Simulation summary

DFT-r2SCAN gives Al7GaP3As4Sb (Pm) a volume of 22.7 Å³ per atom. DFT-r2SCAN gives HfZr<sub>5</sub>GaSb<sub>2</sub> (Amm2, no. 38) a density of states within about 0.4 eV of the Fermi level of 0.403 states/eV per atom, a shear modulus (Hill average) of 64.06 GPa, a Young's modulus (Hill average) of 163.0 GPa, an energy of mixing from Hf6GaSb2 and Zr6GaSb2 in the P-62m structure of -15.20 meV/atom, a Poisson's ratio (Hill average) of 0.272 and a longitudinal speed of sound in a polycrystal of 5.059 km/s. DFT-r2SCAN gives a neutral Pt<sub>Rh</sub> center in Sc<sub>2</sub>Rh<sub>4</sub>Pt<sub>2</sub>B (I4/mmm, no. 139) (supercell size: 36 atoms, reference: pure elements) a defect formation energy of -0.43 eV. DFT-r2SCAN predicts that Y<sub>2</sub>Mo<sub>3</sub>Si<sub>4</sub> (P2<sub>1</sub>/c, no. 14) has an energy of formation of -0.69 eV per atom.